DFT results

| formula | symmetry | theory | remark | result |
|---|---|---|---|---|
| RbLiMn2Cl6 | C2/c | r2SCAN+U+rVV10 | - | net moment 0.00 μB/atom |
| GaSbCl6 | P21/c | r2SCAN+rVV10 | - | bulk over shear modulus 1.93; longitudinal sound speed 2.48 km/s; transverse sound speed 1.37 km/s; mean sound speed 1.53 km/s; Debye temperature 149 K; minimum lattice thermal conductivity 0.31 W/(m K) |
| rhombohedral BaSc2FeO6 | No. 148 | HSE06 | - | theoretical band gap 2.93 eV |
| tetragonal Mg2GeSiP4 | No. 82 | PBEsol | - | lowest optical phonon at the zone centre (negative if imaginary) 107.4 cm⁻¹ |
| Sr6Te3Se2S | C2/m | r2SCAN+rVV10 | - | elastic constant (C11) 95.0 GPa; elastic constant (C12) 15.2 GPa; elastic constant (C13) 16.3 GPa; elastic constant (C22) 75.7 GPa; elastic constant (C23) 35.2 GPa; elastic constant (C33) 74.7 GPa |
| tetragonal LaRh2B2N | No. 139 | r2SCAN | - | field gradient Vzz (La) -8.07 ×10²¹ V/m²; field gradient's asymmetry (La) 0.00; quadrupole coupling size (La) 40.2 MHz; highest NQR line (La) 8.62 MHz; field gradient Vzz (Rh) 19.2 ×10²¹ V/m²; field gradient's asymmetry (Rh) 0.00 |
| K3(B12H12)Br | R-3m | r2SCAN | - | electron density of states mass 0.44 m_e; effective density of conduction states at 300 K 7.4e+18 per cm³; distance to the next conduction band 0.71 eV; hole mass 3.2 m_e; hole density of states mass 7.5 m_e; effective density of valence states at 300 K 5.1e+20 per cm³ |
| Ca2PI | R3m | r2SCAN | without LO-TO splitting | top optical phonon 262 cm-1 |